Simulation summary

Pd6MgSc (P4/mmm, tetragonal) by r²SCAN → shear modulus of elasticity 49.4 GPa, modulus of elasticity in tension 133 GPa, Poisson ratio (ν) 0.35, mass per unit volume 9.51 g/cm3, K 150 GPa, A^U 1.8